{"formula": "Pt2Ga3", "sg": "P-3m1", "xc": "GGA-PBEsol", "volume of the conventional unit cell [Å³]": 81.74, "number of formula units Z": 1, "volume per atom [Å³]": 16.35}
{"formula": "SbO2Br", "sg": "P4/mmm", "xc": "MACE-MPA-0 (machine-learned potential)", "unit cell volume (4 atoms) [Å³]": 83.44}
{"formula": "Ti2CoGa", "sg": "F-43m", "xc": "GGA-PBEsol", "volume of the unit cell (Z = 4) [Å³]": 218.6}
{"formula": "SnGeF4", "sg": "P21", "xc": "rVV10", "cell volume V [Å³]": 197.5, "number of formula units Z": 2, "volume per atom [Å³]": 16.46}